First-principles data

| crystal | symmetry | theory | cell volume (Z = 2) [Å³] |
|---|---|---|---|
| MgAgBi | P4/nmm | PET-OMat-S (machine-learned potential) | 145.5 |